Computed values

MS0 run on L12 Pt3Sn (space group Pm-3m) finished: volume of the unit cell (4 atoms) = 63.05 Å³
GGA-PBE run on CdInGaSe4 (space group I-4) finished: cell volume = 397.4 Å³, number of atoms in the cell = 14
GGA-PBEsol run on AgInSn (space group Cm) finished: cell volume V (Z = 6) = 437.4 Å³
r²SCAN run on Sc3RuGaAl2Ge2 (space group Amm2, #38) finished: unit cell volume = 312.8 Å³, number of atoms in the cell = 18
GGA-PBE run on InGaAlP3 (space group P3m1, #156) finished: volume of the conventional unit cell (6 atoms) = 135.8 Å³
HISS run on MnRu2Sb (space group Fm-3m, #225) finished: conventional cell volume = 236.8 Å³, number of formula units Z = 4
LDA run on NaCl-type SbAl finished: unit cell volume (8 atoms) = 181.0 Å³
r²SCAN run on FeRu5Ga4 (space group P4/mmm, #123) finished: unit cell volume = 133.7 Å³, number of atoms in the cell = 10
GGA-PBEsol run on InGaNAs (space group Pmc21, #26) finished: volume of the conventional unit cell = 148.4 Å³, number of atoms in the cell = 8, volume per atom = 18.55 Å³
r²SCAN run on Mn3Sb2As (space group P63/mmc, #194) finished: unit cell volume = 243.2 Å³, number of atoms in the cell = 12
r²SCAN+rVV10 run on SO2 (sulfur(IV) oxide) (space group P41212, #92) finished: conventional cell volume = 205.9 Å³, number of formula units Z = 4
r²SCAN run on CrPt2Ni (space group P4/mmm, #123) finished: conventional cell volume (Z = 1) = 54.61 Å³
GGA-PBEsol run on Cu2STe (space group I-42d, #122) finished: cell volume = 323.8 Å³, number of formula units Z = 4
r²SCAN+rVV10 run on Pd3Au2 (space group C2/m, #12) finished: unit cell volume (Z = 2) = 156.8 Å³, volume per atom = 15.68 Å³
PBE+D3(BJ) run on Janus PtSSe finished: conventional cell volume = 55.13 Å³, number of atoms in the cell = 3, volume per atom = 18.38 Å³
SevenNet-l3i5 (machine-learned potential) run on HfZr2MoN4 (space group Pmm2, #25) finished: cell volume (8 atoms) = 93.57 Å³
PW91 run on IrCo2Si6 (space group Immm, #71) finished: unit cell volume (Z = 2) = 250.7 Å³
r²SCAN run on HgSrO2 (space group R-3m, #166) finished: unit cell volume (hexagonal axes) = 242.6 Å³, number of formula units Z = 3
vdW-DF3-opt1 run on Y3Zr2TiN6 (space group C2/m) finished: unit cell volume = 300.7 Å³, number of atoms in the cell = 24
LDA run on Au (gold) (space group I4/mmm, #139) finished: unit cell volume (2 atoms) = 33.09 Å³
r²SCAN run on Rb3Na2OsO6 (space group C2/m) finished: unit cell volume = 373.9 Å³, number of atoms in the cell = 24
r²SCAN+U run on LaMn4O(BO3)3 (space group Cm, #8) finished: volume of the conventional unit cell (36 atoms) = 411.1 Å³
HSE run on In5SnBiSb2Te (space group P1, #1) finished: unit cell volume = 363.5 Å³, number of formula units Z = 1, volume per atom = 36.35 Å³
r²SCAN run on ordered Sn0.8Ge0.2S0.6Te0.4 (space group R3m, #160) finished: cell volume (hexagonal axes, 30 atoms) = 812.7 Å³